When monoclinic Ni3Se4Sn (C2) is calculated with HSE06, the largest sphere-integrated Ni moment magnitude is 1.12 μB.
When mobile holes (h⁺) in orthorhombic CuO3Y (Pbcm) is calculated with r2SCAN with spin–orbit coupling (remark: The undoped crystal's own electrons and holes change the coefficient by 10 μV/K or more up to 10¹⁸ per cm³ at 900 K, and the second set's often at heavier doping and lower temperature too. Those values hang on the gap, and on giving electrons and holes the same relaxation time. r2SCAN usually makes a gap too narrow), the 300 K Seebeck coefficient when doped to 1e+18 carriers per cubic centimeter is 616 μV K⁻¹, the 300 K Seebeck coefficient when doped to 1e+19 carriers per cubic centimeter is 419 μV K⁻¹, the 300 K Seebeck coefficient when doped to 1e+20 carriers per cubic centimeter is 233 μV K⁻¹ and the 300 K Seebeck coefficient when doped to 1e+21 carriers per cubic centimeter is 96 μV K⁻¹.
When monoclinic Na2PaSe3 (C2/m) is calculated with r2SCAN+rVV10, the formation energy relative to the convex hull is 0.0 meV per atom, the E_coh per atom is 4.45 eV/atom, the density is 5.43 g/cc and the energy of formation including the spin-orbit interaction is -1.579 eV/atom.
We ran r2SCAN+rVV10 on Fm-3m silver(100) deposited on P42/mnm magnesium fluoride (100) and found that its shortest interfacial contact distance is 2.55 Å and its interface dipole (ID) is -0.0436 eV.
We ran HSEsol on orthorhombic I5Na2Rb3 (Immm) and found that its theoretical energy band gap is 4.22 eV.
When monoclinic As2Be (C2/c) is calculated with r2SCAN with spin–orbit coupling (remark: The undoped crystal's own electrons and holes change the coefficient by 10 μV/K or more up to 10¹⁸ per cm³ at 600 K and up to 10¹⁹ at 900 K, and the second set's often at heavier doping and lower temperature too. Those values hang on the gap, and on giving electrons and holes the same relaxation time. r2SCAN usually makes a gap too narrow. HSE06 gives these bands a gap of 0.92 eV), the intrinsic Seebeck coefficient at 300 K is 116 μV K⁻¹, the intrinsic Seebeck coefficient at 600 K is 27 μV K⁻¹ and the intrinsic Seebeck coefficient at 900 K is 20 μV K⁻¹.
When orthoferrite SmFeO3 (at the r2SCAN+U geometry) is calculated with B3LYP (remark: 4f levels left out), the theoretical energy band gap is 3.53 eV. As measured, SmFeO3 (Pnma) has an optical gap of 2.06 eV.
When triclinic Li6O7Sn2 (P-1) is calculated with r2SCAN shifted to the HSE06 gap, the n at 589 nm along the indicatrix axis 42° from the crystallographic c axis is 1.76, the 589 nm refractive index along an indicatrix axis inclined at 44° to a is 1.78 and the n (λ = 589 nm, E at 15° to b) is 1.79.
When SnSi3O8 (Immm) is calculated with PBEsol, the relative permittivity ε_r (electronic contribution, averaged over directions) is 3.732 and the zero-frequency electronic refractive index (directional average) is 1.932.
We ran BEEF-vdW on monoclinic Al7P6Sb (Cm) (under uniaxial strain of +0.75% in the [010] direction) and found that its directionally averaged hole effective mass (harmonic mean) is 0.376 m_e.
When a v_Hf center in monoclinic lithium hafnate (C2/c) is calculated with r2SCAN with HSE06 band edges, the number of unpaired electrons in the +4 charge state is 2, the number of unpaired electrons in the +3 charge state is 1, the number of unpaired electrons in the +2 charge state is 0.00, the number of unpaired electrons in the +1 charge state is 1, the number of unpaired electrons in the 0 charge state is 0.00 and the number of unpaired electrons in the -3 charge state is 1.
When orthorhombic CSi4Sn3 (Pmm2) (biaxial ε_∥ = +1%, (001) plane) is calculated with TM, the N(E) within ~0.2 eV of E_F is 0.153 states/eV per atom.
When monoclinic Ag2BaF8Ti (P2/m) (biaxial ε_∥ = +1.5%, (100) plane) is calculated with TASK, the theoretical smallest direct gap is 2.568 eV.
We ran r2SCAN on orthorhombic AsBa4Se2 (Cmcm) and found that its cell volume per atom is 39.3 Å³/atom.
We ran r2SCAN on trigonal Ga6RhSr2 (P-3m1) and found that its gallium electric field gradient (V_zz) is -7.85 ×10²¹ V/m², its EFG asymmetry parameter η at the Ga site is 0.21, its absolute value of eQV_zz/h at the gallium nucleus is 32.5 MHz and its highest nuclear quadrupole resonance frequency of gallium is 16.4 MHz.
When inverse spinel magnesium orthotitanate (Imma) (biaxial ε_∥ = +3%, (001) plane) is calculated with PBEsol, the distance from titanium to the furthest atom in its first coordination sphere is 2.027 Å and the lattice strain perpendicular to the (001) planes is -3.598 %.